Calculated properties

- Rh (111) deposited on Ti-ended PbTiO$_{3}$ (100) (tetragonal perovskite structure): r2SCAN+rVV10 (remark: this method failed a lab check: a work of adhesion's change between two substrates) work of separation W$_{sep}$ 1.70 J/m², work of adhesion (capped at twice the metal surface energy) 1.70 J/m², angle of contact 111 °
- tetragonal ZrO$_{2}$ (101) on trigonal Tm$_{2}$O$_{2}$S (0001): r2SCAN+rVV10 work of separation W$_{sep}$ 2.77 J/m², shortest film–substrate distance 2.12 angstrom, interface dipole (ID) 1.02 eV
- orthorhombic PdSi (011) on fcc Cu (100), coincidence cell 3: r2SCAN+rVV10 work of separation W$_{sep}$ 2.85 J/m², shortest film–substrate distance 2.17 angstrom, work function of PdSi minus that of Cu 0.266 eV
- cubic TmMg (100) on fcc Pt (100): r2SCAN+rVV10 work of separation W$_{sep}$ 5.36 J/m², shortest film–substrate distance 2.47 angstrom, work function of TmMg minus that of Pt -2.69 eV
- cubic ScAl$_{3}$ (110) on monoclinic PaOBr$_{3}$ (001): r2SCAN+rVV10 (remark: this method failed a lab check: work of separation) work of separation W$_{sep}$ 0.59 J/m²
- monoclinic Al$_{2}$O$_{3}$ (100) on orthorhombic PdSe$_{2}$ (001): r2SCAN+rVV10 work of separation W$_{sep}$ 0.45 J/m², shortest film–substrate distance 2.85 angstrom, interface dipole (ID) 0.17 eV
- Pm-3m ThRh3(111) on P63/m Ba4Ta2O9(0001): r2SCAN+rVV10 (remark: this method failed a lab check: work of separation) work of separation W$_{sep}$ 1.27 J/m²
- antiperovskite K$_{3}$AuO (110) on cubic Si (110): r2SCAN+rVV10 work of separation W$_{sep}$ 1.75 J/m², shortest film–substrate distance 1.64 angstrom, interface dipole (ID) -3.79 eV
- cubic Ge (100) on monoclinic As$_{2}$Te$_{3}$ (100): r2SCAN+rVV10 work of separation W$_{sep}$ 0.78 J/m², shortest film–substrate distance 2.34 angstrom, interface dipole (ID) 0.26 eV
- orthorhombic GeS (100) on orthorhombic Mg$_{2}$SiO$_{4}$ (100): r2SCAN+rVV10 work of separation W$_{sep}$ 0.500 J/m², shortest film–substrate distance 2.30 angstrom, interface dipole (ID) 0.451 eV
- bcc Li (100) on cubic AuZn (110), coincidence cell 2: r2SCAN+rVV10 work of separation W$_{sep}$ 1.95 J/m², shortest film–substrate distance 2.53 angstrom, work function of Li minus that of AuZn -1.83 eV
- Sb(0001) on Al2O3(01−12) (corundum structure): r2SCAN+rVV10 (remark: this method failed a lab check: a work of adhesion's change between two substrates) work of separation W$_{sep}$ 0.43 J/m², work of adhesion (capped at twice the metal surface energy) 0.43 J/m², angle of contact 65 °